Calculated properties

[AMSET without the carriers' screening of phonons (r2SCAN's bands fitted to HSE06's, with spin-orbit coupling)] CuBeGaSe3 [I-42d], temperature: 600, bands: hse06, carriers: electrons, doping: 19: mobility of electrons at 600 K by AMSET = 161 cm²/(V s), mobility of electrons at 600 K by AMSET along the second-best axis = 185 cm²/(V s), share of polar phonons in the pure crystal's scattering of electrons at 600 K = 93 %, rate at which polar phonons scatter electrons in the pure crystal at 600 K = 43.5 per ps, mobility with 10¹⁹ electrons per cm³ at 600 K by AMSET = 98 cm²/(V s), conductivity with 10¹⁹ electrons per cm³ at 600 K by AMSET = 157 S/cm
[AMSET without the carriers' screening of phonons (r2SCAN's bands fitted to HSE06's, with spin-orbit coupling)] Ge3TeSe2 [P3m1, #156], temperature: 600, bands: hse06, carriers: electrons, doping: 19: mobility of electrons at 600 K by AMSET = 152 cm²/(V s), mobility of electrons at 600 K by AMSET along the second-best axis = 114 cm²/(V s), share of polar phonons in the pure crystal's scattering of electrons at 600 K = 78 %, rate at which polar phonons scatter electrons in the pure crystal at 600 K = 40.6 per ps, mobility with 10¹⁹ electrons per cm³ at 600 K by AMSET = 143 cm²/(V s), conductivity with 10¹⁹ electrons per cm³ at 600 K by AMSET = 230 S/cm